DFT results

At the HSE06 level, Y2NbVO8 (I-4m2) shows a volume of the unit cell of 332.9 Å³ and a number of atoms in the cell of 24.